1. Ti4CoIr3 (space group I4/mmm): r²SCAN volume of the conventional unit cell 234.1 Å³, number of formula units Z 2, volume per atom 14.63 Å³
2. Ag2Cr3S6Te (space group P-62m): PBEsol volume of the conventional unit cell 199.3 Å³, number of formula units Z 1
3. Na4InI5 (space group Immm): PBEsol volume of the conventional unit cell (Z = 2) 689.8 Å³
4. Fe2Ni2Ir (space group P-4m2): r²SCAN volume of the conventional unit cell (20 atoms) 239.0 Å³
5. ThZrSb (space group I4/mmm): r2SCAN+rVV10 volume of the conventional unit cell (12 atoms) 323.3 Å³
6. Y2Ni8SiGe (space group Immm): r²SCAN volume of the conventional unit cell 324.7 Å³, number of formula units Z 2
7. NbMoMn3P5 (space group P6_3mc): r2SCAN+rVV10 volume of the conventional unit cell 286.4 Å³, number of atoms in the cell 20
8. KYMn2O6 (space group Cmmm): r²SCAN volume of the conventional unit cell 421.6 Å³, number of formula units Z 4, volume per atom 10.54 Å³
9. Sr2SiTeSe3 (space group P2_1/m): r²SCAN volume of the conventional unit cell (14 atoms) 414.5 Å³, volume per atom 29.61 Å³
10. matlockite-type SrFCl: SevenNet-0 (machine-learned potential) volume of the conventional unit cell 122.3 Å³, number of formula units Z 2, volume per atom 20.38 Å³
11. VW2N3 (space group R32): PBEsol volume of the conventional unit cell (hexagonal axes, Z = 3) 171.2 Å³
12. Th5As4Se (space group Immm): r²SCAN volume of the conventional unit cell (20 atoms) 539.8 Å³
13. In4GaSb5 (space group Imm2): PBEsol volume of the conventional unit cell 667.7 Å³, number of formula units Z 2
14. AlV3O9 (space group C2/c): r2SCAN+U volume of the conventional unit cell (52 atoms) 756.6 Å³
15. K3Na2AuO2Te (space group P-4m2): r²SCAN volume of the conventional unit cell 240.9 Å³, number of atoms in the cell 9
16. Ba2PtAu (space group Amm2): r²SCAN volume of the conventional unit cell (Z = 2) 252.0 Å³, volume per atom 31.50 Å³